Computed values

- KAgV₂Te₂O₁₂ [#147]: Boltzmann equation in the hybrid HSE06 κC/(κP + κC) at 300 K (phonon BTE, HSE06) 24.99 %, ratio of κL along the most conductive direction to that along the least conductive at 300 K (Boltzmann transport, HSE06) 4.39, phonon thermal conductivity κph in the direction where it is lowest, from the Boltzmann equation with HSE06 at 300 K 0.43 W/mK, mean relative phonon linewidth at 300 K (HSE06) 5.1 %, κl,avg (HSE06, T = 300 K) 1.39 W/mK
- CdGaSbS [#160]: Boltzmann equation in the hybrid HSE06 κC/(κP + κC) at 300 K (phonon BTE, HSE06) 0.50 %, ratio of κL along the most conductive direction to that along the least conductive at 300 K (Boltzmann transport, HSE06) 1.11, phonon thermal conductivity κph in the direction where it is lowest, from the Boltzmann equation with HSE06 at 300 K 10.78 W/mK, HSE06-BTE average phonon linewidth normalized by frequency at 300 K 1.04 %, κl,avg (HSE06, T = 300 K) 11.56 W/mK